First-principles data

GGA-PBE predicts that HgMnSSe (P3m1) (remark: not the ground state) has a total spin moment per formula unit of 4.98 μB.